Simulation summary

TiZr2MoB8 (Pmmm); PET-OMat-S (machine-learned potential); conventional cell volume 113.3 Å³; number of formula units Z 1
C12H19O4P (P2_1); r²SCAN+rVV10; conventional cell volume 643.7 Å³; number of atoms in the cell 72
BeZnGe2N4 (I-4); DFT (PBEsol); conventional cell volume (Z = 2) 163.4 Å³
strontium scandate (Cmcm); r2SCAN meta-GGA; conventional cell volume 352.0 Å³; number of atoms in the cell 28
bromargyrite (silver(I) bromide); GFN1-xTB (tight binding); conventional cell volume 201.1 Å³; number of formula units Z 4; volume per atom 25.13 Å³
potassium antimonide (P6_3/mmc); PET-OMat-S (machine-learned potential); conventional cell volume (Z = 2) 353.7 Å³
SrMg2H6 (P4/mmm); PET-OMAD-S (machine-learned potential); conventional cell volume 112.5 Å³; number of atoms in the cell 9; volume per atom 12.51 Å³
cobalt digermanide (Fm-3m); SevenNet-0 (machine-learned potential); conventional cell volume (Z = 4) 182.7 Å³
Mg6ZnSe3Te4 (R3m); r2SCAN meta-GGA; conventional cell volume (hexagonal axes, Z = 3) 1249 Å³
Pb2CO2 (I-4m2); MACE-MPA-0+D3(BJ) (machine-learned potential); conventional cell volume (Z = 2) 168.1 Å³
TaW2MoSe8 (Pmm2); GFN1-xTB (tight binding); conventional cell volume 225.3 Å³; number of formula units Z 1; volume per atom 18.78 Å³
HfPdSi (Pnma); HSE12; conventional cell volume 192.2 Å³; number of atoms in the cell 12; volume per atom 16.02 Å³
SrZnSn2O6 (R3); PW91+U; conventional cell volume (hexagonal axes) 393.2 Å³; number of formula units Z 3
BaNi2GaSi (I4mm); DFT (PBE); conventional cell volume 203.1 Å³; number of formula units Z 2
Cu2HgGeSe3Te (Ama2); DFT (PBEsol); conventional cell volume (32 atoms) 770.3 Å³
Li2NbF6 (P-31m); r2SCAN meta-GGA; conventional cell volume 96.17 Å³; number of atoms in the cell 9; volume per atom 10.69 Å³
LiCdAuSn (F-43m); DFT (PBEsol); conventional cell volume 300.1 Å³; number of atoms in the cell 16
Fe4Co4Si3Ge (Pm); DFT (PBEsol); conventional cell volume 128.9 Å³; number of formula units Z 1
AuAg2In4 (C2/m); HSE06 hybrid DFT; conventional cell volume (Z = 2) 318.3 Å³
chalcopyrite AgAlSe2 (I-42d); HSE06 hybrid DFT; conventional cell volume 396.8 Å³; number of atoms in the cell 16
LaYAl2O6 (P3m1); MACE-MPA-0 (machine-learned potential); conventional cell volume (Z = 1) 120.2 Å³
GaAlP2 (R3m); PET-OMAD-S (machine-learned potential); conventional cell volume (hexagonal axes) 245.8 Å³; number of atoms in the cell 12; volume per atom 20.48 Å³
aluminium niobate (P2_12_12); PET-OMAD-S (machine-learned potential); conventional cell volume (12 atoms) 121.9 Å³; volume per atom 10.16 Å³
Pd7Al (I4/mmm); DFT (PBEsol); conventional cell volume 229.9 Å³; number of formula units Z 2; volume per atom 14.37 Å³